With r2SCAN+U, we obtain for YbMn2SbO6 (space group P21/c) an average volume per atom of 11.9 Å³/atom.